We ran DFT-LDA on TiV2Si6 (titanium vanadium silicide) (No. 21) and found that its N(E) within ~0.2 eV of E_F is 0.337 states/eV per atom.
We ran r²SCAN on the (001) surface of Y5Ir2 (C2/c) (3.5 Å film) and found that its N(E) within ~0.2 eV of E_F is 1.071 states/eV per atom.
We ran OFR2 on the Au-Ag-Sn compound Au2AgSn (No. 123) and found that its N(E) within ~0.2 eV of E_F is 0.277 states/eV per atom and its average band velocity magnitude at E_F is 10.12 10⁵ m/s.
When the Nb-Pt compound NbPt4 (No. 87) is calculated with WC, the N(E) within ~0.2 eV of E_F is 1.034 states/eV per atom.